When GaIr₂SbTa₂ in I4̄2d, tetragonal is calculated with r2SCAN, the largest squared electromechanical coupling factor for thickness-shear vibration is 0.7 %, the maximum effective transverse piezoelectric coefficient e31,f is 0.44 C/m² and the maximum thin-film energy harvesting figure of merit is 0.86 GPa.

When C₁₈H₂₀Cd₂N₁₀O₁₂ in P1̄, triclinic is calculated with r2SCAN+rVV10, the average Bader volume per Cd atom is 15.3 Å³, the average Bader volume per C atom is 7.4 Å³, the average Bader volume per O atom is 17.1 Å³, the average Bader volume per N atom is 13.0 Å³ and the average Bader volume per H atom is 3.9 Å³.

We ran HSE06 on ordered Mg₀.₅Zn₀.₅O in R3m, rhombohedral and found that its computed band gap is 3.39 eV. Measurements on Mg0.5Zn0.5O (alloy) find a band gap of 4.5 eV (film, metastable solid solution).

When C₅Mn₁₂Mo₁₂ in F4̄3m, cubic is calculated with r2SCAN, the elastic shear modulus is 113 GPa and the modulus of elasticity in tension is 279 GPa.

We ran r2SCAN+rVV10 on In₂Pt₂Te₅ in P3̄m1, trigonal and found that its heat of formation is -0.41 eV atom⁻¹.

When GaMn₂V in Fm3̄m, cubic is calculated with r2SCAN, the electronic DOS at the Fermi energy is 0.49 per eV per atom.

When AuCuGe₂Y₂ in P3m1, trigonal is calculated with r2SCAN, the electric field gradient (EFG) Vzz at copper nuclei is 2.64 ×10²¹ V/m², the quadrupole asymmetry parameter for copper is 0.00, the magnitude of CQ(Cu) is 14.1 MHz and the position of the highest-frequency peak in the copper NQR spectrum is 7.03 MHz.

We ran r2SCAN+rVV10 on defect chalcopyrite HgIn₂Se₄ and found that its heat of formation is -0.58 eV atom⁻¹.

We ran r2SCAN+rVV10 on wurtzite CdTe in P63mc (at 300 K) and found that its phonon frequency below which 50% of the heat is carried is 25 cm-1 and its phonon frequency below which 90% of the heat is carried is 67 cm-1.

We ran r2SCAN+rVV10 on the (10-1) surface of Gd3CI3 in P21/m (ending in 2 I over Gd, from the bulk band edges) and found that its conduction band minimum below the vacuum level is 3.43 eV.

When B₈Ge₂Y₅ in P4/mbm, tetragonal is calculated with r2SCAN, the real relative permittivity (n² − k²) at 633 nm is 5.6 and the imaginary dielectric function ε2(633 nm) is 13.

When Nb4Co4SiGe3 in P-43m is calculated with r2SCAN, the heat of formation is -0.56 eV atom⁻¹.

We ran an independent-particle absorption spectrum with spin-orbit coupling (r2SCAN, with HSE06's shift) on ordered In₀.₅Al₀.₅S in P3m1, trigonal (gap: HSE06, wavelength: 589, thickness: 500) and found that its computed SOC-included offset of the absorption edge above Eg is 0.34 eV, its refractive index at 589 nm including spin-orbit coupling is 3.42 and its SOC-included refractive-index anisotropy Δn at 589 nm is 0.875.

We ran r2SCAN+D4 on Al4SbAs3 in Amm2 and found that its hole effective mass (harmonic mean over directions) is 0.253 mₑ.

We ran r2SCAN on AsMnPd₆ in P4/mmm, tetragonal and found that its saturation magnetic polarisation Js is 0.50 T and its spin polarisation at the Fermi level is -18 %.

We ran r2SCAN shifted to the HSE06 gap on FLaO₃Si in P6̄2c, hexagonal and found that its direct-transition absorption onset at α = 1 × 10⁴ cm⁻¹ is 7.44 eV, its computed blueshift of the absorption onset from the bandgap is 0.11 eV, its direct-transition absorption onset at α = 10 × 10⁴ cm⁻¹ is 7.67 eV, its direct optical absorption coefficient α at λ = 589 nm is 0.00 per μm and its η_max of an ideal 0.5 μm thick solar cell (direct transitions only) is 0.0 %.

We ran rev-vdW-DF2 on Al₅Mo in R32, rhombohedral (remark: doubtful: it includes the strain energy of another functional's geometry) and found that its heat of formation is -0.22 eV atom⁻¹.

When HfN₂ in Pa3̄, cubic is calculated with a learned potential, harmonic, on a structure that the potential relaxed and DFT didn't, the MLIP-predicted lowest ω_opt(Γ) (< 0 if imaginary) is -62 cm-1, the maximum phonon frequency at Γ from a machine-learned interatomic potential (no NAC) is 807 cm-1, the lowest cell-doubling zone-boundary phonon frequency (MLIP, imaginary modes shown as negative) is -72 cm-1, the MLIP minimum phonon frequency ω_min (negative if imaginary, otherwise 0) is -72 cm-1 and the highest phonon frequency from a machine-learned interatomic potential is 807 cm-1.

When NaSbZn in P4/nmm, tetragonal is calculated with r2SCAN, the C11 is 77.7 GPa, the C12 is 13.8 GPa, the C13 is 19.0 GPa, the C33 is 54.0 GPa, the C44 is 11.9 GPa and the C66 is 7.9 GPa.

When CuS₂SrTeY in Cmcm, orthorhombic is calculated with r2SCAN+rVV10, the distance to the convex hull is 67 meV per atom, the cohesive energy Ec is 4.92 eV atom⁻¹, the crystal density is 4.70 g/cm^3 and the formation enthalpy with spin-orbit coupling is -1.735 eV atom⁻¹.

We ran r2SCAN with HSE06 band edges on F on O's site in Ba3MgTa2O9 in P-3m1 (site 6i at 0.17 0.83 0.68, in the growth that favours it most) (remark: further charges may be stable) and found that its formation energy at the VBM for charge state +1 is -3.43 eV and its formation energy at the VBM for charge state 0 is 0.93 eV.

We ran r2SCAN on CrMn₃Nb₂ in R3̄m, rhombohedral and found that its saturation magnetic polarisation Js is 0.64 T and its spin polarisation at the Fermi level is 48 %.

We ran r2SCAN+rVV10 with HSE06 band edges on the Pnnm RuSb₂(101)/I4/mmm CaO₂(001) heterojunction and found that its VBM of RuSb₂ relative to CaO₂ is 1.70 eV and its CBM of RuSb₂ relative to CaO₂ is -2.88 eV.

We ran r2SCAN with HSE06 band edges on a N vacancy in α-CaN₂Si (8c site (0.2, 0.57, 0.41)) (remark: further charges may be stable) and found that its number of unpaired electrons in the +3 charge state is 0.00, its number of unpaired electrons in the +1 charge state is 0.00, its number of unpaired electrons in the 0 charge state is 1 and its number of unpaired electrons in the -1 charge state is 0.00.

When Au₂F₈Sr in I422, tetragonal is calculated with r2SCAN, the hydrostatic pressure coefficient of the energy gap is -16.5 meV/GPa, the computed hydrostatic deformation potential of the gap (dE_g/dlnV) is 0.52 eV, the computed V(∂Eg^dir/∂V) is 0.52 eV and the inverse volume compressibility is 31.7 GPa.

When a Nb(110) coating on Si-terminated V₃Si(111) is calculated with r2SCAN+rVV10, the W_sep is 4.28 J m-2, the work of adhesion (lesser of the work of separation and twice the metal surface energy) is 4.28 J m-2, the θc is 43 degrees and the separation between the metal and substrate slabs is 1.69 Å.

When Ag₄In₃Sn₂ in C2/m, monoclinic is calculated with r2SCAN, the electronic DOS at the Fermi energy is 0.35 per eV per atom.

When B₂KO₆Sb in Cc, monoclinic is calculated with r2SCAN, the electric field gradient (EFG) Vzz at potassium nuclei is -1.99 ×10²¹ V/m², the quadrupole asymmetry parameter for potassium is 0.28, the magnitude of CQ(K) is 2.90 MHz, the position of the highest-frequency peak in the potassium NQR spectrum is 1.47 MHz, the electric field gradient (EFG) Vzz at antimony nuclei is -7.14 ×10²¹ V/m² and the quadrupole asymmetry parameter for antimony is 0.93.

We ran r2SCAN, from the elastic constants on Co₂MgO₄ in Fd3̄m, cubic and found that its longitudinal sound velocity vl (polycrystalline average) is 7.94 km s⁻¹, its transverse elastic wave velocity vt of the polycrystalline material is 4.01 km s⁻¹ and its Debye characteristic temperature from elastic data is 627 K.

When ordered Sr₀.₅Ca₀.₅Pd in P4/mmm, tetragonal is calculated with r2SCAN (remark: metallic, and in good metals electrons carry most of the heat), the B/G ratio is 2.64, the longitudinal sound velocity is 3.64 km s⁻¹, the transverse speed of sound is 1.83 km s⁻¹, the average speed of sound is 2.05 km s⁻¹, the Debye characteristic temperature is 213 K and the minimum lattice thermal conductivity is 0.49 W/m·K.

When Ni6Ge2Si in P-62m (+2% biaxial strain in the (0001) plane) is calculated with PBEsol, the lattice strain perpendicular to the (0001) planes is -4.077 %.

When CuGe₆Tb₂ in Amm2, orthorhombic is calculated with r2SCAN, the Tb 5d orbital occupancy per atom is 2.3, the occupied Tb 5d band center relative to the Fermi level is -2.93 eV, the Cu 3d orbital occupancy per atom is 9.7, the occupied Cu 3d band center relative to the Fermi level is -4.41 eV, the Ge 4s orbital occupancy per atom is 1.4 and the occupied Ge 4s band center relative to the Fermi level is -8.83 eV.